DFT results

ScOI (R-3m)
functional: r2SCAN+rVV10
total magnetic moment: 0.00 μB/formula unit

CsTl4F5 (Cmcm, no. 63)
functional: r²SCAN
magnetic moment: 0.00 μB/formula unit

RhCo7 (Fm-3m, no. 225)
functional: rSCAN
net magnetic moment: 14.10 μB per formula unit

ScTiCo2 (P4/mmm, no. 123)
functional: r²SCAN
total magnetic moment: 1.10 μB per formula unit

Sc6Zr2N (C2/c, no. 15)
functional: r²SCAN
total spin moment: 3.03 μB/formula unit

MoB2 (P63/mmc, no. 194)
functional: r2SCAN+rVV10
magnetic moment: 0.00 μB/formula unit

Mg5Ir2O5(BO3)2 (C2/m, no. 12)
functional: r²SCAN
net magnetic moment: 0.00 μB/formula unit

RbCuF3 (P4/mbm)
functional: r²SCAN
total magnetic moment per formula unit: 0.00 μB

BaSr2Zn3Si3 (P-6m2)
functional: r²SCAN
net magnetic moment: 0.00 μB per formula unit

Ge2AsP3 (Pnma, no. 62)
functional: r2SCANh
total spin moment per formula unit: 0.00 μB

Mg8Cu8GaSn7 (F-43m, no. 216)
functional: r²SCAN
total spin moment: 0.00 μB per formula unit

ZrCoCuSi2 (I-4m2)
functional: r²SCAN
total spin moment: 0.00 μB/formula unit

DyAlO3 perovskite
functional: PBEsol
remark: other calculations of this phase find no net moment
total spin moment per formula unit: 5.0 μB

Na3OCl (Pm-3m, no. 221)
functional: r2SCAN+rVV10
total magnetic moment: 0.00 μB per formula unit

MgFeRu2C (P4/mmm, no. 123)
functional: r²SCAN
magnetic moment per formula unit: 0.00 μB

FeCo2Ni2Zn (P4/mmm)
functional: r²SCAN
net magnetic moment per formula unit: 0.00 μB

Ba2Cd2As3 (C2/m, no. 12)
functional: r2SCAN+rVV10
total magnetic moment: 0.00 μB/formula unit

Li2BaSi (Pmmn, no. 59)
functional: r2SCAN+rVV10
magnetic moment per formula unit: 0.00 μB

MnFe4Pt3 (Pmm2, no. 25)
functional: r²SCAN
remark: not the ground state
magnetic moment: 16.52 μB per formula unit

GaVTe4 (P2/m, no. 10)
functional: PW91
net magnetic moment per formula unit: 0.00 μB

CdGeI4 (C2/m, no. 12)
functional: r2SCAN+rVV10
total magnetic moment: 0.00 μB per formula unit

YIr3B (Pc, no. 7)
functional: r²SCAN
total magnetic moment per formula unit: 0.00 μB

AuInSiTe4 (I-4)
functional: r²SCAN
net moment: 0.00 μB per formula unit

CoFeAs (P4/nmm)
functional: r²SCAN
net magnetic moment: 2.39 μB/formula unit

LiCu2Sn (P63/mmc, no. 194)
functional: r²SCAN
net magnetic moment: 0.00 μB per formula unit

CePaMoO6 (P-31c)
functional: r2SCAN+U
net moment per formula unit: 3.00 μB

Sr6MgAl6HfO18 (R-3)
functional: r²SCAN
total magnetic moment per formula unit: 0.00 μB

Co5Cu3 (R-3m, no. 166)
functional: BEEF-vdW
remark: another spin order may be lower
net moment per formula unit: 8.15 μB

Mg5VO6 (C2/m, no. 12)
functional: PBEsol+SOC
remark: other calculations of this phase find no net moment
total spin moment per formula unit: 3.0 μB

Fe6CoPt2Ni (P4mm, no. 99)
functional: LDA
remark: another spin order may be lower
magnetic moment per formula unit: 19.47 μB

IrV2O5 (Pm, no. 6)
functional: r2SCAN+U
remark: the magnetic order is undecided
total magnetic moment: 2.15 μB per formula unit

SiSe (Cmc21, no. 36)
functional: r2SCAN+rVV10
net magnetic moment per formula unit: 0.00 μB